When NiCo2Pd [P4mm] is calculated with PBEsol+DMFT, the coefficient of the T-linear term in the electronic heat capacity is 84.72 mJ/(mol K²).
We ran DFT-r2SCAN on CrMnPd4Ga2 [P4/mmm] and found that its E_above_hull is 25 meV per atom, its E_coh per atom is 4.12 eV atom⁻¹, its electronic density of states at the Fermi level N(EF) is 0.35 per eV per atom, its unrenormalized Sommerfeld coefficient γ0 is 6.48 mJ/(mol K²) and its volumetric mass density is 9.56 g/cm3.
We ran r²SCAN, harmonic on Hf4BN2 [Cmcm] and found that its r2SCAN ratio of the top to the bottom of the first phonon gap (1 if gapless) is 1.4, its DFT-r2SCAN zero point energy is 53.7 meV per atom and its S_vib(298 K, r2SCAN) is 172.2 J/(mol K).
We ran DFT-r2SCAN on PtIn4 [I4/mmm] and found that its E_above_hull is 44 meV per atom, its E_coh per atom is 3.38 eV atom⁻¹, its electronic density of states at the Fermi level N(EF) is 0.42 per eV per atom, its unrenormalized Sommerfeld coefficient γ0 is 4.95 mJ/(mol K²), its volumetric mass density is 8.82 g/cm3 and its ΔEf with SOC is -0.321 eV atom⁻¹.